Simulation summary

[DFT-PBEsol] Co5Ru4 (I4/mmm) (remark: another spin order may be lower): net magnetic moment per formula unit = 0.75 μB
[DFT (r2SCAN)] Cr4FeMgO8 (Imm2) (remark: another spin order may be lower): net magnetic moment per formula unit = 4.00 μB